Computed values

TlCu2Bi in Pmmn was studied in WC, where its cell volume (Z = 2) equals 164.3 Å³.
MnFe$_3$In$_4$O$_{12}$ in P6$_3$/mmc, hexagonal was studied in r²SCAN+U, where its cell volume V (Z = 2) equals 471.2 Å³.
Ta$_8$W in I4/mmm, tetragonal was studied in r2SCAN, where its unit cell volume equals 321.0 Å³ and its number of atoms in the cell equals 18.
Au$_5$Zn$_2$ in C2/c, monoclinic was studied in r2SCAN, where its unit cell volume (28 atoms) equals 464.7 Å³ and its volume per atom equals 16.60 Å³.
Within r2SCAN, AgPb in P-6m2 is found to have a unit cell volume of 48.78 Å³, a number of formula units Z of 1 and a volume per atom of 24.39 Å³.
BiGaS$_3$ in P2$_1$/m, monoclinic was studied in PBEsol (remark: doubtful: two programs disagree under PBEsol), where its unit cell volume (10 atoms) equals 255.9 Å³.
Nb$_5$Pt in P$\bar{1}$, triclinic was studied in r2SCAN, where its unit cell volume equals 105.0 Å³, its number of formula units Z equals 1 and its volume per atom equals 17.50 Å³.
Ag$_{12}$GaAl$_6$ in R$\bar{3}$, rhombohedral was studied in r2SCAN, where its cell volume (hexagonal axes, Z = 3) equals 941.1 Å³.
Sc$_2$S in I4/mmm, tetragonal was studied in PBEsol, where its cell volume V equals 202.9 Å³ and its number of formula units Z equals 4.
Within r²SCAN+rVV10, TlAgSe in P6$_3$/mmc, hexagonal is found to have a unit cell volume of 153.4 Å³ and a number of atoms in the cell of 6.
Within r2SCAN, Sr$_2$AlAsO$_6$ in Fm$\bar{3}$m, cubic is found to have a volume of the unit cell of 429.6 Å³ and a number of atoms in the cell of 40.
K3TlNbO3F3 in Amm2 was studied in r²SCAN+rVV10, where its conventional cell volume equals 752.8 Å³ and its number of formula units Z equals 4.
Ac$_2$CTe in R$\bar{3}$m, rhombohedral was studied in r2SCAN, where its unit cell volume (hexagonal axes) equals 367.0 Å³ and its number of atoms in the cell equals 12.
MgWCl$_6$ in R$\bar{3}$, rhombohedral was studied in MACE-MPA-0 (machine-learned potential), where its conventional cell volume (hexagonal axes, Z = 3) equals 580.7 Å³.
MoS$_2$ in P6$_3$mc, hexagonal was studied in LDA, where its cell volume V equals 98.23 Å³, its number of formula units Z equals 2 and its volume per atom equals 16.37 Å³.
Within r2SCAN, CsMg$_4$P$_2$As in P4/mmm, tetragonal is found to have a unit-cell volume (8 atoms) of 207.0 Å³.
Sn2Ge6S3Se5 in Pm was studied in rev-vdW-DF2, where its cell volume equals 378.8 Å³, its number of formula units Z equals 1 and its volume per atom equals 23.68 Å³.
SnNb$_6$O$_{16}$ in C2/c, monoclinic was studied in r2SCAN, where its unit cell volume equals 1144 Å³, its number of formula units Z equals 4 and its volume per atom equals 12.44 Å³.
Within PBEsol, ScBN$_2$ in C2/m, monoclinic is found to have a unit cell volume (Z = 4) of 144.7 Å³.
ScPd$_7$ in I4/mmm, tetragonal was studied in r2SCAN, where its unit cell volume (Z = 2) equals 244.8 Å³.
CoSnF$_6$ in R$\bar{3}$, rhombohedral was studied in PET-OMat-S (machine-learned potential), where its conventional cell volume (hexagonal axes, 24 atoms) equals 347.7 Å³.
Bi$_2$Ge$_2$Se$_5$ in P$\bar{3}$m1, trigonal was studied in r²SCAN+rVV10, where its unit-cell volume (9 atoms) equals 233.0 Å³.
cubic LuKRb2F6 was studied in r2SCAN, where its volume of the unit cell (Z = 4) equals 788.8 Å³.
Zr$_2$Nb$_4$C$_3$Sb$_3$ in C2/c, monoclinic was studied in r2SCAN, where its volume of the conventional unit cell equals 798.2 Å³ and its number of formula units Z equals 4.
Within LDA, C14H24Sn2 in C2/m is found to have a cell volume V of 788.2 Å³ and a number of atoms in the cell of 80.
Yb$_2$Ni$_{12}$P$_7$ in P$\bar{6}$, hexagonal was studied in HSEsol, where its volume of the unit cell (Z = 1) equals 246.3 Å³.
Within r²SCAN-L, RuCu2 in Cmcm is found to have a volume of the unit cell of 152.2 Å³ and a number of atoms in the cell of 12.
Mg5Ga4Al in P4/mmm was studied in r2SCAN, where its unit cell volume (10 atoms) equals 184.7 Å³.
Within PET-MAD-S 1.6 (machine-learned potential), LiAsF$_6$ in R$\bar{3}$, rhombohedral is found to have a cell volume (hexagonal axes) of 318.7 Å³ and a number of atoms in the cell of 24.
Zr$_3$Cu$_2$AuAl$_3$ in P$\bar{6}$2m, hexagonal was studied in LDA, where its unit cell volume (9 atoms) equals 149.0 Å³.
Within vdW-DF2, Pd$_5$InP in P4/mmm, tetragonal is found to have a conventional cell volume (7 atoms) of 123.0 Å³.
Pb$_7$Si in R3m, rhombohedral was studied in r2SCAN, where its unit-cell volume (hexagonal axes) equals 933.9 Å³ and its number of atoms in the cell equals 24.